DFT results

According to DFT (r2SCAN), brannerite-type zinc metavanadate has a P<sub>sp</sub> of 0.0 μC cm⁻². At the DFT (r2SCAN) level, BiMg<sub>2</sub>SbO<sub>6</sub> in No. 146 shows a P<sub>sp</sub> of 81.2 μC cm⁻², a barrier height for polarisation switching, upper bound of 112 meV per atom, a polar well depth ΔE per atom (upper bound) of 53.2 meV per atom, an upper bound on the ideal switching field of 60.2 MV/cm and an excess energy of the non-polar reference phase over the polar crystal of 53.2 meV per atom.